Calculated properties

Crystal  Space group  Method  Mean free path of electrons at 300 K in r2SCAN, with any correction for spin-orbit coupling [nm]  Phonon-limited resistivity at 300 K in r2SCAN, with any correction for spin-orbit coupling [μΩ cm]
ZnAl2  P-3m1  phonons alone in r2SCAN, at 300 K  17.4  3.73
SrGaGe  P63/mmc  phonons alone in r2SCAN, at 300 K  3.0  105.36
2H-Ag  -  phonons alone in r2SCAN, at 300 K  45.1  1.95
Mg2Ga5  I4/mmm  phonons alone in r2SCAN, at 300 K  12.7  16.67